DFT results

When BrGeSi (P6₃/mmc) is calculated with rev-vdW-DF2, the net moment is 0.00 μB/formula unit.
When Ba₂GePd₃ (R3̄m) is calculated with r²SCAN-L, the net moment per formula unit is 0.00 μB.
We ran HLE17 on Co₄InMnTl₂ (Pmmm) (remark: another spin order may be lower) and found that its total spin moment is 8.64 μB per formula unit.
We ran r²SCAN on Al₂Ge₂Sc (P3̄m1) and found that its total magnetic moment is 0.00 μB per formula unit.
We ran r²SCAN on Rh₆SnW (P4/mmm) and found that its net magnetic moment is 0.00 μB per formula unit.
When FeHf₆Se₂ (P6̄2m) is calculated with r²SCAN, the net magnetic moment is 0.00 μB/formula unit.
When TbBiO2Cl2 (P4/nmm) is calculated with r²SCAN+rVV10 (remark: 4f moments left out), the magnetic moment is 0.00 μB/formula unit.
We ran HSEsol on BrScSe (Pmmn) and found that its net magnetic moment is 0.00 μB per formula unit.
We ran r²SCAN+U on KCoPO₄·H₂O (Pc) and found that its total spin moment is 0.00 μB/formula unit.
When CsKCo2F8 (P4/nmm) is calculated with r²SCAN, the total magnetic moment is 0.00 μB/formula unit.
When NaSn2As2 (R-3m) is calculated with optB86b-vdW, the magnetic moment is 0.00 μB per formula unit.
When B20 MnSi (P213) is calculated with GGA-PBEsol, the total magnetic moment is 0.92 μB per formula unit.